Calculated properties

Compound	Symmetry	Method	Result
orthorhombic Ti$_3$Al	Fmmm	rMS-RPBEl	volume of the conventional unit cell (Z = 4) 269.6 Å³; volume per atom 16.85 Å³
La6EuOsBr12	P-1	r2SCAN+rVV10	volume of the conventional unit cell (Z = 1) 732.2 Å³
rhombohedral La$_2$PtTe	R$\bar{3}$m	PET-OMat-S (machine-learned potential)	volume of the conventional unit cell (hexagonal axes) 376.2 Å³; number of atoms in the cell 12
monoclinic Sr$_3$Nb$_2$CS$_4$	P2/c	DFT (r2SCAN)	volume of the conventional unit cell (Z = 8) 1824 Å³
tetragonal Rh$_2$AgSi	P4/mmm	DFT-PBEsol	volume of the conventional unit cell 55.24 Å³; number of formula units Z 1
Mg3Zr2Sb3	P63/mcm	DFT-PBE	volume of the conventional unit cell (Z = 2) 382.6 Å³
monoclinic Al$_6$AsSb$_5$	C2	DFT (r2SCAN)	volume of the conventional unit cell 678.5 Å³; number of atoms in the cell 24
trigonal Zn$_6$SSe$_2$Te$_3$	P3m1	Stillinger-Weber (force field)	volume of the conventional unit cell 301.9 Å³; number of formula units Z 1; volume per atom 25.16 Å³
tetragonal CaPdGa$_2$Ge	I4mm	DFT-PBEsol	volume of the conventional unit cell 189.6 Å³; number of atoms in the cell 10; volume per atom 18.96 Å³
hexagonal NbP$_2$	P6/mmm	DFT-PBEsol	volume of the conventional unit cell 43.00 Å³; number of atoms in the cell 3
orthorhombic Ca$_2$Pd$_4$SiGeP$_2$	Amm2	DFT (r2SCAN)	volume of the conventional unit cell 346.0 Å³; number of atoms in the cell 20; volume per atom 17.30 Å³
monoclinic TaPtSe$_3$Te	Cm	rev-vdW-DF2	volume of the conventional unit cell (12 atoms) 281.4 Å³
hexagonal PbTaSe$_2$	P$\bar{6}$m2	HSEsol	volume of the conventional unit cell 94.04 Å³; number of atoms in the cell 4
monoclinic Cu$_2$GeSeS$_2$	Cc	DFT (r2SCAN)	volume of the conventional unit cell (24 atoms) 463.9 Å³
monoclinic CSi$_4$	C2	DFT-PBE	volume of the conventional unit cell (20 atoms) 313.5 Å³; volume per atom 15.68 Å³
Li3Ni4BeAl6	R-3m	DFT (r2SCAN)	volume of the conventional unit cell (hexagonal axes) 499.4 Å³; number of atoms in the cell 42
trigonal W$_2$Nb$_2$CN	P3m1	DFT (r2SCAN)	volume of the conventional unit cell (6 atoms) 78.80 Å³
L12 CoNi3	Pm-3m	PET-OMat-S (machine-learned potential)	volume of the conventional unit cell 43.15 Å³; number of atoms in the cell 4
trigonal HfMnTe$_4$	P$\bar{3}$m1	r2SCAN+rVV10	volume of the conventional unit cell 173.5 Å³; number of atoms in the cell 6
L11 PtPd	R-3m	DFT-PBE	volume of the conventional unit cell (hexagonal axes) 92.36 Å³; number of atoms in the cell 6
BiSbF6	Amm2	PET-MAD-S 1.6 (machine-learned potential)	volume of the conventional unit cell (Z = 2) 220.2 Å³
orthorhombic Cs$_2$PdBr$_3$Cl	Amm2	r2SCAN+rVV10	volume of the conventional unit cell (Z = 2) 550.8 Å³
WCr4Ga	F-43m	DFT (r2SCAN)	volume of the conventional unit cell (24 atoms) 302.9 Å³
monoclinic Cr$_3$V$_2$O$_8$	P2$_1$	PBE+U	volume of the conventional unit cell (Z = 2) 297.7 Å³